Computed values

compound & space group & system & theory & remark & result \\
\hline
tetragonal AgInS$_{2}$ & - & - & DFT-PBE & - & ΔH$_{f}$ -0.44 eV per atom \\
monoclinic SbSe$_{4}$Te & #10 & - & r²SCAN+rVV10 & - & V/N 27.0 Å^3/atom \\
monoclinic Co$_{3}$Pd$_{2}$Pt & #12 & - & PBEsol+DMFT & - & maximum long-time d-shell magnetic moment in the paramagnetic phase 1.753 Bohr magnetons; largest equal-time local magnetic moment of any d shell 1.946 Bohr magnetons \\
monoclinic AgInSeTe & #9 & holes & r²SCAN + SOC & The undoped crystal's own electrons and holes change the coefficient by 10 μV/K or more up to 10¹⁸ per cm³ at 600 K and up to 10¹⁹ at 900 K, and the second set's often at heavier doping and lower temperature too. Those values, of which some even have their sign reversed, hang on the gap, and on giving electrons and holes the same relaxation time. r2SCAN usually makes a gap too narrow. HSE06 gives these bands a gap of 0.81 eV & Seebeck coefficient S at T = 600 K and doping concentration 1e+18 cm⁻³ 334 uV/K; Seebeck coefficient S at T = 600 K and doping concentration 1e+19 cm⁻³ 367 uV/K; Seebeck coefficient S at T = 600 K and doping concentration 1e+20 cm⁻³ 202 uV/K; Seebeck coefficient S at T = 600 K and doping concentration 1e+21 cm⁻³ 84 uV/K \\
hexagonal B$_{4}$HfZr & #191 & 1:1 superlattice & MS2 & doubtful: it includes the strain energy of another functional's geometry & ΔH$_{f}$ -1.03 eV per atom \\
tetragonal CoNi$_{2}$ & #141 & - & DFT (r2SCAN) & - & magnetic moment per atom 1.13 μB/atom \\
monoclinic SiSnTe$_{3}$ & #12 & - & r²SCAN+rVV10 & - & avg. Bader vol. (Sn) 26.4 Å^3; avg. Bader vol. (Si) 17.2 Å^3; avg. Bader vol. (Te) 41.7 Å^3 \\
CoIr3 & I4/mmm & - & DFT (r2SCAN) & - & mass density 19.46 g/cm^3; energy relative to competing phases 3 meV atom⁻¹; cohesion energy 6.52 eV per atom; DOS(E$_{F}$) 0.73 per eV per atom \\